DFT results

| formula | symmetry | case | observed | theory | remark | result |
|---|---|---|---|---|---|---|
| Np1 S4 Sn2 | Cmmm, no. 65 | - | - | r2SCAN+rVV10 | - | Np-site μ<sub>spin</sub> magnitude (incl. SOC) 2.82 Bohr magnetons |
| C<sub>9</sub>H<sub>9</sub>F<sub>3</sub>N<sub>2</sub>O<sub>3</sub>S | P2<sub>1</sub>, no. 4 | - | - | r2SCAN+rVV10 | - | E(VB) − E(VB−1) 0.00 eV |
| Ag1 Sr2 | C2/m, no. 12 | (001) slab, 22.5 Å thick layer | - | HSE06 | - | computed band gap E<sub>g</sub> 0.00 eV |
| MgMn2Pd3 | Pmmm | - | - | r2SCAN | - | crystallographic density D<sub>x</sub> 8.32 g/cm^3; energy above the lowest-energy combination of other phases 18 meV per atom; E<sub>coh</sub> 4.00 eV atom⁻¹; electronic density of states at the Fermi level N(E<sub>F</sub>) 0.23 per eV per atom |
| orthorhombic CsPbBr<sub>3</sub>(010) with an orthorhombic Ag<sub>5</sub>SbS<sub>4</sub>(010) overlayer | - | - | - | r2SCAN+rVV10 | - | work of separation per unit area 0.430 J/m²; closest atomic contact across the interface 2.75 Å; interface dipole barrier 0.396 eV |
| Al1 Pt5 Zn4 | P4/mmm, no. 123 | - | - | r2SCAN | - | CIELAB lightness 79; redness (a*) 1; yellowness (b*) 7; C* 8 |
| Ba12 Cl5 F19 | P-62m, no. 189 | - | - | r2SCAN | - | formation enthalpy -3.95 eV atom⁻¹ |
| Ag1 Al7 Ca2 | P-4m2, no. 115 | - | - | r2SCAN | - | calcium electric field gradient (V<sub>zz</sub>) 0.94 ×10²¹ V/m²; η of the EFG at Ca 0.45; magnitude of the Ca quadrupole coupling constant 0.932 MHz; highest ν<sub>NQR</sub>(Ca) 0.196 MHz; silver electric field gradient (V<sub>zz</sub>) -3.54 ×10²¹ V/m²; η of the EFG at Ag 0.00 |
| Ba1 Ge4 Ru4 | I4/m, no. 87 | - | - | r2SCAN | - | intensity reflection coefficient at 450 nm 46 %; intensity reflection coefficient at 550 nm 47 %; intensity reflection coefficient at 633 nm 51 %; intensity reflection coefficient at 650 nm 52 % |
| I6 In2 Rb1 Tb1 | R3, no. 146 | - | - | r2SCAN+rVV10 | - | rubidium electric field gradient (V<sub>zz</sub>) 1.99 ×10²¹ V/m²; η of the EFG at Rb 0.00; magnitude of the Rb quadrupole coupling constant 6.44 MHz; highest ν<sub>NQR</sub>(Rb) 3.22 MHz |
| T2-MgAl<sub>2</sub>C<sub>2</sub> | - | interstitial C (C<sub>i</sub>) | - | HSE06 | - | E(-/2-) - E<sub>VBM</sub> 1.79 eV; E<sub>CBM</sub> - E(-/2-) 0.70 eV |
| Ba2 Eu1 I6 | P-62m, no. 189 | - | - | r2SCAN+rVV10 | - | electron effective mass 0.50 m_0 |
| P3121 Te(10-10) on P4/nmm AcOBr(001) | - | - | - | r2SCAN+rVV10 | - | work of separation per unit area 0.23 J/m²; closest atomic contact across the interface 3.57 Å; interface dipole barrier -0.10 eV |
| PmGaTeO6 | P-31c | - | - | r2SCAN | - | shortest Te–O bond length 1.93 Å; shortest Ga–O bond length 1.98 Å; shortest Pm–O bond length 2.39 Å |
| Mg5 S1 Se4 | Immm, no. 71 | F-for-Se substitution (F<sub>Se</sub>), Wyckoff position 4j (0.5, 0, 0.3) | - | HSE06 | - | E(+/0) - E<sub>VBM</sub> 2.68 eV; donor ionization energy (+/0) 0.01 eV |
| F1 Se1 Zn1 | C2, no. 5 | +2.4% biaxial strain in (001), no Poisson relaxation | - | HSE06 | - | lowest optical phonon frequency at Γ (imaginary shown as negative) 66.06 cm-1 |
| Cu2 O4 Sb2 Sc1 Se2 | I4/mmm, no. 139 | - | - | r2SCAN+rVV10 | - | formation enthalpy -1.51 eV atom⁻¹ |
| Bi1 Pt5 Si1 | P4/mmm, no. 123 | - | - | r2SCAN | - | shortest Pt–Si bond length 2.45 Å; shortest Pt–Bi bond length 2.82 Å |
| uranyl iodate | P2<sub>1</sub>/c, no. 14 | - | - | HSE06 | - | electronic part of the relative permittivity (ε<sub>el</sub>) 3.81; index of refraction 1.95; birefringence δ 0.242; sub-bandgap reflectance 0.104; optical polarizability 20.7 Å³ per formula unit |
| Be1 Cd1 S2 | Pmc2<sub>1</sub>, no. 26 | - | - | r2SCAN | - | C11 110 GPa; C12 49.7 GPa; C13 38.7 GPa; C22 132 GPa; C23 55.7 GPa; C33 149 GPa |
| In2 N1 O1 Sr6 | Fm-3m, no. 225 | - | - | r2SCAN+rVV10 | - | C11 81.4 GPa; C12 23.9 GPa; C44 35.6 GPa |
| K1 O1 Tl1 | C2/m, no. 12 | - | - | r2SCAN+rVV10 | - | shortest Tl–O bond length 2.33 Å; shortest K–O bond length 2.65 Å |
| Tl2CaF8 | C2/m | - | - | HSE06 | - | computed minimum vertical gap between the valence and conduction bands 4.91 eV; computed E<sub>g</sub>^SOC 4.83 eV; computed smallest same-k valence-to-conduction gap with SOC 4.90 eV |
| Au2 Ca1 In3 | Pmc2<sub>1</sub>, no. 26 | - | - | r2SCAN | metallic, and in good metals electrons carry most of the heat | ratio of bulk to shear moduli (K/G) 4.38; longitudinal elastic wave velocity (v<sub>l</sub>) 3.08 km/s; transverse sound velocity 1.29 km/s; average sound speed v<sub>avg</sub> 1.46 km/s; T<sub>D</sub> 153 K; minimum phonon thermal conductivity 0.39 W/(m K) |
| Au1 Ga1 Zr2 | Pmmm, no. 47 | - | - | HSE06 | - | near-Fermi-level density of states (DOS, window half-width ≈ 0.2 eV) 0.572 states/eV per atom; average Fermi velocity 5.308 10⁵ m/s; Hill-averaged shear modulus G<sub>H</sub> 56.15 GPa; Young's modulus (Voigt–Reuss–Hill average) 146.9 GPa; Poisson's ratio ν<sub>H</sub> in the Hill approximation 0.308; longitudinal acoustic velocity (polycrystalline average) 4.554 km/s |
| Ag1 Cu1 Hg1 Se2 Sn1 Te2 | C2, no. 5 | (010) biaxial strain, ε = +0.8% | - | LDA | - | computed band gap E<sub>g</sub> 0.00 eV |
| K1 O3 Ru1 | P2<sub>1</sub>/m, no. 11 | - | - | TPSS | doubtful: it includes the strain energy of another functional's geometry | formation enthalpy -1.19 eV atom⁻¹ |
| Ba1 O6 Pb1 Ta2 | P4/mmm, no. 123 | - | - | MACE-MPA-0 (machine-learned potential) | - | cell volume per atom 14.0 A^3/atom |
| Mg1 Rh2 Zn2 | C2/m, no. 12 | - | - | r2SCAN | - | unscreened free-carrier plasma energy ħω_p 4.70 eV; lowest bare plasma energy over all polarisations 4.58 eV; position of the lowest plasmon resonance 15.36 eV; Q<sub>LSP</sub> (−ε′/ε″) at 633 nm 0.27; solar-weighted absorptance of an optically thick sample 38 %; visible light transmittance of a 10 nm film 26 % |
| Cd2Hg2ZnS5 | R3m | - | - | HSE06 | - | computed band gap E<sub>g</sub> 1.21 eV |
| C<sub>11</sub>H<sub>9</sub>NO<sub>2</sub>Se | P-1, no. 2 | - | - | r2SCAN+rVV10 | - | mean Bader charge on carbon atoms 0.04 e; mean Bader charge on hydrogen atoms 0.10 e; mean Bader charge on oxygen atoms -1.06 e; mean Bader charge on nitrogen atoms -1.30 e; mean Bader charge on selenium atoms 2.06 e |
| cubic InSb(110) deposited on cubic Ge(110) | - | - | the interface of Ge with InSb: valence band offset 0 eV (in size), conduction band offset 0.5 eV (in size, (110) face, amorphous Ge overlayer, photoemission) | r2SCAN+rVV10 with HSE06 band edges | - | VBO (InSb relative to Ge) -0.398 eV; CBO (InSb relative to Ge) -0.980 eV |